DFT results

crystal  space group  theory  remark  result
Cu5Au  Cmmm  r2SCAN+rVV10  -  total magnetic moment 0.00 μB/formula unit
V2Fe3Ni4  C2/m  mBEEF  doubtful  net magnetic moment 6.18 μB/formula unit
Cs2MgF4  I4/mmm  r²SCAN  -  net magnetic moment 0.00 μB/formula unit
Cs1 N3 O1 P2  Ima2, orthorhombic  r²SCAN  -  magnetic moment per formula unit 0.00 μB
S2 Te2 Ti1 W1  P-6m2, hexagonal  GGA-PBEsol  -  net magnetic moment 0.00 μB/formula unit
Sc5Pd2Sb  I4/mcm  GGA-PBEsol  -  net moment 0.00 μB/formula unit
indium aluminum arsenide In₇AlAs₈  C2, monoclinic  r2SCAN+rVV10  -  total magnetic moment per formula unit 0.00 μB
Co-Cu compound CoCu₆  C2/m, monoclinic  HSE  another spin order may be lower  total spin moment 1.98 μB per formula unit
Co-Pd-Ni compound CoPdNi₃  R3m, rhombohedral  BEEF-vdW  another spin order may be lower  net magnetic moment 3.90 μB per formula unit
lanthanum aluminum germanide LaAl₂Ge₂  P-3m1, trigonal  GGA-PBEsol  -  total magnetic moment 0.00 μB per formula unit
CoPt4Ge3  I4/mmm  HSE  -  magnetic moment 0.00 μB per formula unit
As1 C2 F13 S1  P2₁/c, monoclinic  HSE06+D3  -  magnetic moment 0.00 μB/formula unit
cadmium manganese selenide CdMn₃Se₄  Pmma, orthorhombic  HSE  -  magnetic moment per formula unit 0.00 μB
nickel iodide NiI₃  R-3, rhombohedral  r2SCAN+D3(BJ)  other calculations of this phase find no net moment  total spin moment 1.00 μB per formula unit
B2 Fe2 O7 Sr1  R-3, rhombohedral  r2SCAN+U  -  total spin moment per formula unit 0.00 μB
magnesium zinc niobium telluride Mg₁₂Zn₃NbTe₁₆  I-42m, tetragonal  r2SCAN+rVV10  the magnetic order is undecided  total spin moment 3.00 μB/formula unit
O8 Rb1 S2 Tl1  R32, rhombohedral  r²SCAN  -  total magnetic moment 0.00 μB per formula unit
vanadium tin tungsten sulfide V₂SnWS₈  Pmm2, orthorhombic  HSE06+D3(BJ)  another spin order may be lower  total spin moment 1.86 μB/formula unit
barium iridium oxide Ba₂Ir₃O₉  P-62c, hexagonal  r²SCAN  the magnetic order is undecided  total magnetic moment per formula unit 1.01 μB
chromium iron telluride CrFeTe₂  P-3m1, trigonal  GGA-PBEsol  another spin order may be lower  magnetic moment per formula unit 4.02 μB
Cd2 Eu2 P1 Si1  Pmmn, orthorhombic  PBE+U  another spin order may be lower  net magnetic moment 14.48 μB/formula unit
niobium iron arsenide NbFeAs  P-62m, hexagonal  r²SCAN  not the ground state; doubtful: it relaxed to a cell whose proportions differ from the given one's by over 8%  magnetic moment per formula unit 2.41 μB
CaS  P63/mmc  r²SCAN  -  magnetic moment per formula unit 0.00 μB
Cu2BeSiTe4  I-42m  r²SCAN  -  total magnetic moment 0.00 μB per formula unit
LiNi2P2  I4/mmm  r²SCAN  -  magnetic moment 0.00 μB/formula unit
AgHgVO4  C2  r²SCAN  -  net magnetic moment 0.00 μB/formula unit
zinc titanium oxide Zn₂Ti₃O₈  P6₃mc, hexagonal  r²SCAN  -  total spin moment 0.00 μB/formula unit
mercury(II) tungstate  C2/c, monoclinic  r²SCAN  -  total magnetic moment 0.00 μB per formula unit
cesium zinc scandium telluride CsZnScTe₃  Cmcm, orthorhombic  r²SCAN  -  magnetic moment per formula unit 0.00 μB
Sr-Hg compound SrHg₂  P6/mmm, hexagonal  r²SCAN  -  total spin moment 0.00 μB per formula unit
nickel copper tin oxide Ni₃Cu₂SnO₈  P6₃mc, hexagonal  PBE+U  another spin order may be lower  total spin moment 2.00 μB/formula unit
rubidium titanium bromide Rb₂TiBr₅  P4/mmm, tetragonal  rMS-RPBEl  another spin order may be lower  net magnetic moment 1.00 μB/formula unit